DFT results

According to SevenNet-0 (machine-learned potential), ErOF (space group P4/nmm) has a unit-cell volume of 69.90 Å³ and a number of formula units Z of 2.

At the r2SCAN+rVV10 level, CsAg2GaF6 (space group R3) shows a unit-cell volume (hexagonal axes, 30 atoms) of 466.8 Å³ and a volume per atom of 15.56 Å³.

At the hybrid DFT (HSE06) level, Ag2BaO4 (space group I4_1/a, #88) shows a conventional cell volume of 421.1 Å³, a number of formula units Z of 4 and a volume per atom of 15.04 Å³.

At the MACE-MPA-0 (machine-learned potential) level, K3Cu3P2 (space group R-3m) shows a unit cell volume (hexagonal axes) of 572.3 Å³ and a number of formula units Z of 3.

At the DFT (r2SCAN) level, Ag3LaLuSc (space group I4/mmm, #139) shows a cell volume V (24 atoms) of 551.6 Å³ and a volume per atom of 22.99 Å³.

According to HSE06+D3, bcc argon has a unit-cell volume of 86.03 Å³, a number of atoms in the cell of 2 and a volume per atom of 43.02 Å³.

At the PET-OMat-S (machine-learned potential) level, Ca2RhZnO6 (space group C2/m) shows a volume of the conventional unit cell of 238.6 Å³ and a number of atoms in the cell of 20.

According to DFT (PBEsol), Pd4Si (space group P4/nmm, #129) has a unit cell volume of 148.5 Å³ and a number of formula units Z of 2.

At the DFT (r2SCAN) level, BLiRh (space group P6_3/mmc, #194) shows a conventional cell volume of 80.64 Å³ and a number of formula units Z of 2.

According to DFT (r2SCAN), CaF6FeLi (space group P-31c, #163) has a conventional cell volume (Z = 2) of 221.6 Å³ and a volume per atom of 12.31 Å³.

At the DFT (PBEsol) level, AlInPSb (space group P3m1, #156) shows a conventional cell volume of 108.9 Å³ and a number of formula units Z of 1.

At the optB88-vdW level, S3Se3Sn2Zr (space group Cm, #8) shows a cell volume V (Z = 2) of 460.9 Å³.

At the DFT (r2SCAN) level, Al2In2N3Sb (space group C2, #5) shows a cell volume V (16 atoms) of 260.0 Å³.

At the DFT (PBE) level, KVH3 (space group Pm-3m) shows a unit cell volume (5 atoms) of 58.72 Å³.

According to DFT (r2SCAN), N2SeTh2 (space group P-3m1, #164) has a unit-cell volume of 101.7 Å³ and a number of atoms in the cell of 5.

At the r2SCAN+rVV10 level, Mg2RhZn3 (space group R-3m, #166) shows a conventional cell volume (hexagonal axes) of 278.6 Å³, a number of atoms in the cell of 18 and a volume per atom of 15.48 Å³.

At the r2SCAN+rVV10 level, S4SnSr2 (space group Ama2, #40) shows a cell volume of 748.4 Å³ and a number of formula units Z of 4.

At the DFT (r2SCAN) level, Nb2HfC (space group P63/mmc) shows a unit cell volume of 129.2 Å³ and a number of atoms in the cell of 8.

According to DFT (PBE), AsIn8P6Sb (space group Cm, #8) has a unit-cell volume (32 atoms) of 895.2 Å³ and a volume per atom of 27.97 Å³.

At the DFT (r2SCAN) level, Zr6ZnSn (space group Pm-3) shows a unit-cell volume of 172.6 Å³ and a number of formula units Z of 1.

According to SCAN, VNbO4 (space group P-4m2) has a unit cell volume (Z = 1) of 59.77 Å³.

At the DFT-LDA level, YSc6InN8 (space group C2/m) shows a volume of the conventional unit cell (32 atoms) of 367.7 Å³.

According to r2SCAN+D3(BJ), stibnite Sb2S3 (space group Pnma) has a cell volume (20 atoms) of 492.2 Å³.

At the DFT (r2SCAN) level, AsGa5N4 (space group Imm2, #44) shows a volume of the unit cell (Z = 2) of 263.1 Å³.